Simulation summary

When CeSrI4 in C2/c is calculated with r²SCAN (remark: doubtful), the unit-cell volume is 970.3 Å³ and the number of formula units Z is 4.
We ran GGA-PBEsol on Mg2Ge in P-62m and found that its unit-cell volume (Z = 3) is 178.5 Å³.
When IrCo2V3 in C2/m is calculated with HSE, the unit-cell volume is 144.5 Å³ and the number of formula units Z is 2.
We ran HISS on Bi3CuRh4La2 in P-4m2 and found that its unit-cell volume is 215.3 Å³ and its number of atoms in the cell is 10.
We ran vdW-DF3-opt2 on Ag3K3As2 in R-3m and found that its unit-cell volume (hexagonal axes) is 650.5 Å³ and its number of atoms in the cell is 24.
We ran GGA-PBEsol on PbPt in P63/mmc and found that its unit-cell volume (4 atoms) is 87.77 Å³.
When Al2Cu4Sr3 in C2/m is calculated with r²SCAN, the unit-cell volume is 410.6 Å³, the number of formula units Z is 2 and the volume per atom is 22.81 Å³.
We ran GGA-PBEsol on AlMo2 in P-3m1 and found that its unit-cell volume (Z = 1) is 45.20 Å³ and its volume per atom is 15.07 Å³.
We ran GGA-PBE on In5Lu4Cs in P4/mmm and found that its unit-cell volume is 286.6 Å³ and its number of formula units Z is 1.
We ran PET-OMAD-S (machine-learned potential) on Y6AlSb2 in P-62m and found that its unit-cell volume (9 atoms) is 245.1 Å³.
When AlHf2B6 in P6/mmm is calculated with GGA-PBEsol, the unit-cell volume is 83.84 Å³, the number of formula units Z is 1 and the volume per atom is 9.316 Å³.
We ran HSE06+D3 on chalcopyrite AlCuS2 and found that its unit-cell volume (16 atoms) is 287.0 Å³ and its volume per atom is 17.94 Å³.
We ran SevenNet-0 (machine-learned potential) on ordered GaAs0.2Sb0.8 in Imm2 and found that its unit-cell volume (20 atoms) is 573.6 Å³.
We ran GGA-PBE on Ni14Ca5B10 in Fmmm and found that its unit-cell volume (Z = 4) is 1299 Å³.
When NHS2O4Cl2 in P21/c is calculated with r2SCAN+rVV10, the unit-cell volume (Z = 4) is 639.6 Å³ and the volume per atom is 15.99 Å³.
When Mo2VScNiLi3O8 in C222 is calculated with r2SCAN+U, the unit-cell volume is 313.9 Å³ and the number of formula units Z is 2.
When AlGaSe2 in P-6m2 is calculated with PBEsol+D3(BJ), the unit-cell volume is 186.1 Å³ and the number of formula units Z is 2.
We ran DFT-LDA on Ga2CuPd in Fm-3m and found that its unit-cell volume is 215.2 Å³ and its number of formula units Z is 4.
When FeCaO2Cl in C2/m is calculated with r²SCAN, the unit-cell volume (Z = 4) is 327.3 Å³.
When ordered HgSe0.25S0.75 in Pmn21 is calculated with HSEsol, the unit-cell volume (16 atoms) is 413.3 Å³ and the volume per atom is 25.83 Å³.
When Sb2SeSTe in Pm is calculated with PET-OMat-S+D3(BJ) (machine-learned potential), the unit-cell volume (10 atoms) is 270.8 Å³.
When AlGa2Sb3 in I-4m2 is calculated with GGA-PBE, the unit-cell volume is 363.2 Å³, the number of atoms in the cell is 12 and the volume per atom is 30.26 Å³.
We ran r²SCAN on Ga7Li2 in R3m and found that its unit-cell volume (hexagonal axes) is 1018 Å³, its number of formula units Z is 6 and its volume per atom is 18.86 Å³.
We ran SevenNet-0 (machine-learned potential) on Fe2S3 in R-3c (remark: doubtful: it relaxed to a cell whose proportions differ from the given one's by over 8%) and found that its unit-cell volume (hexagonal axes, Z = 6) is 422.8 Å³.
We ran r²SCAN on cubic GeTe in Fm-3m and found that its unit-cell volume is 213.3 Å³ and its number of atoms in the cell is 8.
We ran GGA-PBEsol on Zr2CSb in P63/mmc and found that its unit-cell volume (8 atoms) is 139.9 Å³.
We ran r2SCAN+D3(BJ) on ordered InTe0.5Se0.5 in R3m and found that its unit-cell volume (hexagonal axes, 12 atoms) is 392.8 Å³.
When GaInPAs in P3m1 is calculated with MACE-MPA-0 (machine-learned potential), the unit-cell volume is 100.9 Å³, the number of formula units Z is 1 and the volume per atom is 25.23 Å³.
When Ir3Ta in P63/mmc is calculated with DFT-LDA, the unit-cell volume (8 atoms) is 116.2 Å³.
When tilasite (MgCaAsO4F) is calculated with PET-MAD-S 1.6 (machine-learned potential), the unit-cell volume is 388.7 Å³ and the number of formula units Z is 4.
We ran HSEsol on Sc4Ag3NaS8 in R-3m and found that its unit-cell volume (hexagonal axes, Z = 3) is 906.2 Å³.
When double perovskite WCaSr2O6 in P21/c is calculated with PBE+D3, the unit-cell volume (20 atoms) is 277.6 Å³.